Calculated properties

Co₃Rh₃W₂ in P6̄m2 / r2SCAN meta-GGA / bulk modulus: 265 GPa
BaₓCa₁₋ₓMoO₄ (x = 0.35) in I4₁/a, chemically disordered alloy / HSE06 hybrid DFT / calculated band gap: 5.08 eV